Computed values

Q: What does PBEsol give for tetragonal K2Tl3 [I4/mmm, #139]?
A: The volume of the conventional unit cell (Z = 4) is 762.1 Å³ and the volume per atom is 38.10 Å³.

Q: What does r2SCAN give for tetragonal F6K2NaNi [I4/mmm, #139]?
A: The volume of the conventional unit cell is 271.4 Å³, the number of formula units Z is 2 and the volume per atom is 13.57 Å³.

Task: estimate the MACE-MPA-0 (machine-learned potential) result for orthorhombic Nb5Sn [Cmmm, #65].
Answer: volume of the conventional unit cell 224.4 Å³ and number of atoms in the cell 12

Q: What does r2SCAN+rVV10 give for BaS [Pm-3m]?
A: The volume of the conventional unit cell (2 atoms) is 55.36 Å³ and the volume per atom is 27.68 Å³.